Calculated properties

formula & symmetry & method & result \\
\hline
TiBrCl$_{2}$ & Amm2, orthorhombic & r2SCAN+U+rVV10 shifted to the HSE06 gap & theoretical energy difference ΔE (absorption onset minus band gap) 1.25 eV; photon energy at which the direct absorption coefficient reaches 10 μm⁻¹ 3.99 eV; direct absorption coefficient at 589 nm 0.00 per μm; ideal PCE at 0.5 μm absorber thickness (direct transitions only) 3.7 % \\
C6H18MnN4Se3Sn & P-1 & r2SCAN+rVV10 shifted to the HSE06 gap & theoretical energy difference ΔE (absorption onset minus band gap) 0.09 eV; photon energy at which the direct absorption coefficient reaches 10 μm⁻¹ 3.69 eV; direct absorption coefficient at 589 nm 0.00 per μm; ideal PCE at 0.5 μm absorber thickness (direct transitions only) 9.8 % \\
ZnMnGa$_{4}$Se$_{8}$ & C2, monoclinic & r2SCAN+rVV10 shifted to the HSE06 gap & theoretical energy difference ΔE (absorption onset minus band gap) 0.07 eV; photon energy at which the direct absorption coefficient reaches 10 μm⁻¹ 3.28 eV; direct absorption coefficient at 589 nm 0.00 per μm; ideal PCE at 0.5 μm absorber thickness (direct transitions only) 9.2 % \\
K$_{8}$Bi$_{2}$Te & Immm, orthorhombic & r2SCAN shifted to the HSE06 gap with spin–orbit coupling & theoretical energy difference ΔE (absorption onset minus band gap) 0.23 eV; photon energy at which the direct absorption coefficient reaches 10 μm⁻¹ 1.72 eV; direct absorption coefficient at 589 nm 22 per μm; ideal PCE at 0.5 μm absorber thickness (direct transitions only) 10.0 % \\
Ba$_{11}$(CN$_{2}$)$_{2}$N$_{6}$ & P4$_{2}$/mnm, tetragonal & r2SCAN shifted to the HSE06 gap & theoretical energy difference ΔE (absorption onset minus band gap) 0.49 eV; photon energy at which the direct absorption coefficient reaches 10 μm⁻¹ 2.34 eV; direct absorption coefficient at 589 nm 4.6 per μm; ideal PCE at 0.5 μm absorber thickness (direct transitions only) 17.7 % \\
CuP$_{2}$ (copper diphosphide) & P2$_{1}$/c, monoclinic & r2SCAN shifted to the HSE06 gap & theoretical energy difference ΔE (absorption onset minus band gap) 0.38 eV; photon energy at which the direct absorption coefficient reaches 10 μm⁻¹ 2.34 eV; direct absorption coefficient at 589 nm 6.0 per μm; ideal PCE at 0.5 μm absorber thickness (direct transitions only) 21.7 % \\
Tl$_{3}$Y$_{2}$BiSe$_{6}$ & C2/m, monoclinic & r2SCAN shifted to the HSE06 gap with spin–orbit coupling & theoretical energy difference ΔE (absorption onset minus band gap) 0.90 eV; photon energy at which the direct absorption coefficient reaches 10 μm⁻¹ 1.99 eV; direct absorption coefficient at 589 nm 16 per μm; ideal PCE at 0.5 μm absorber thickness (direct transitions only) 10.2 % \\
AgCl$_{3}$ & R$\bar{3}$m, rhombohedral & r2SCAN+rVV10 shifted to the HSE06 gap & theoretical energy difference ΔE (absorption onset minus band gap) 0.46 eV; photon energy at which the direct absorption coefficient reaches 10 μm⁻¹ 2.76 eV; direct absorption coefficient at 589 nm 0.81 per μm; ideal PCE at 0.5 μm absorber thickness (direct transitions only) 17.2 % \\
PaIrS4 & Cccm & r2SCAN shifted to the HSE06 gap & theoretical energy difference ΔE (absorption onset minus band gap) 0.44 eV; photon energy at which the direct absorption coefficient reaches 10 μm⁻¹ 2.31 eV; direct absorption coefficient at 589 nm 1.8 per μm; ideal PCE at 0.5 μm absorber thickness (direct transitions only) 18.9 % \\
SrWN$_{3}$ & P1, triclinic & r2SCAN shifted to the HSE06 gap & theoretical energy difference ΔE (absorption onset minus band gap) 0.23 eV; photon energy at which the direct absorption coefficient reaches 10 μm⁻¹ 2.37 eV; direct absorption coefficient at 589 nm 0.00 per μm; ideal PCE at 0.5 μm absorber thickness (direct transitions only) 15.6 % \\
Sr$_{2}$PbTe$_{3}$ & Immm, orthorhombic & r2SCAN shifted to the HSE06 gap with spin–orbit coupling & theoretical energy difference ΔE (absorption onset minus band gap) 0.08 eV; photon energy at which the direct absorption coefficient reaches 10 μm⁻¹ 1.88 eV; ideal PCE at 0.5 μm absorber thickness (direct transitions only) 24.9 % \\
GdYSe$_{2}$F$_{2}$ & P4mm, tetragonal & r2SCAN shifted to the HSE06 gap & theoretical energy difference ΔE (absorption onset minus band gap) 0.37 eV; photon energy at which the direct absorption coefficient reaches 10 μm⁻¹ 3.02 eV; direct absorption coefficient at 589 nm 0.61 per μm; ideal PCE at 0.5 μm absorber thickness (direct transitions only) 16.9 % \\